First-principles data

Calculations on In2AlNSb2 (P3m1, no. 156) with PET-OMat-S (machine-learned potential) yield a unit cell volume of 160.4 Å³ and a number of atoms in the cell of 6. With DFT-PBEsol, we obtain for Gd3InO (Pm-3m, no. 221) a unit cell volume of 109.0 Å³ and a number of atoms in the cell of 5. With r2SCAN0, we obtain for double perovskite Ba2YTaO6 (Fm-3m, no. 225) a cell volume V of 596.8 Å³, a number of formula units Z of 4 and a volume per atom of 14.92 Å³. Calculations on Cd3Zn4Se7 (R3m, no. 160) with DFT-HSE06 yield a unit cell volume (hexagonal axes) of 1075 Å³ and a number of formula units Z of 3.